compound, space group, theory, remark, result
AlB2-type MgB2, P6/mmm, PBE+D3, -, unit cell volume (3 atoms) 27.90 Å³
trigonal WMoO6, P3, r²SCAN, -, unit cell volume 358.8 Å³; number of formula units Z 3; volume per atom 14.95 Å³
orthorhombic AgIn2NiBi2, F222, HSE, -, unit cell volume (24 atoms) 542.2 Å³; volume per atom 22.59 Å³
orthorhombic TiV4Zn3, Ibam, GGA-PBE, -, unit cell volume (Z = 4) 457.3 Å³
monoclinic NaLa2InTe4, P2/m, B3LYP, -, unit cell volume (8 atoms) 309.8 Å³
SrRhGa4Ge2, P4/mmm, r²SCAN, -, unit cell volume 154.6 Å³; number of formula units Z 1; volume per atom 19.32 Å³
zinc-blende CdTe, F-43m, Stillinger-Weber (force field), -, unit cell volume 271.8 Å³; number of formula units Z 4
triclinic BiPS, P1, PET-MAD-S 1.6+D3(BJ) (machine-learned potential), "doubtful: the cells may differ in a second way, such as a distortion that only some of them made, so their differences needn't come from the stated change", unit cell volume (6 atoms) 153.3 Å³
tetragonal Sn4C5, I4/m, GGA-PBEsol, -, unit cell volume 257.4 Å³; number of atoms in the cell 18; volume per atom 14.30 Å³
BaCa(CO3)2, P21/m, r²SCAN, -, unit cell volume (20 atoms) 266.8 Å³
LaPb3, Pm-3m, GGA-PBE, -, unit cell volume 124.7 Å³; number of formula units Z 1
orthorhombic In3Ga2P4As, Imm2, GGA-PBEsol, -, unit cell volume 474.1 Å³; number of atoms in the cell 20
rhombohedral Ca2AuN, R-3m, LDA, -, "unit cell volume (hexagonal axes, Z = 3) 224.2 Å³"
rhombohedral In7NP3As3, R3m, r²SCAN, -, unit cell volume (hexagonal axes) 1065 Å³; number of atoms in the cell 42
β-Nb2C, P-31m, GGA-PBE, -, unit cell volume (9 atoms) 128.3 Å³
monoclinic Ta4Si3Ge, C2/m, PET-MAD-S 1.6 (machine-learned potential), -, unit cell volume (16 atoms) 258.5 Å³
TlAu2Sb, P4/mmm, GGA-PBEsol, -, unit cell volume 92.61 Å³; number of atoms in the cell 4
GeSn2, P-3m1, GFN1-xTB (tight binding), -, unit cell volume 180.9 Å³; number of atoms in the cell 6
tetragonal Nb2Co2GaBi, I-42d, PET-OMat-S (machine-learned potential), -, unit cell volume (Z = 4) 417.1 Å³
MnPd3Co3Pt, P4mm, PET-OMat-S (machine-learned potential), -, unit cell volume 109.0 Å³; number of formula units Z 1
tetragonal Sr2HfTiO6, P4mm, GGA-PBEsol, -, unit cell volume (10 atoms) 129.3 Å³; volume per atom 12.93 Å³
triclinic Li8Nb2O9, P-1, HSE, -, unit cell volume 715.2 Å³; number of formula units Z 4
tetragonal W3Mo, P4/mmm, EAM (force field), -, unit cell volume 63.54 Å³; number of atoms in the cell 4
NaLiZnSe2, P3m1, r²SCAN, -, unit cell volume (Z = 1) 104.7 Å³; volume per atom 20.94 Å³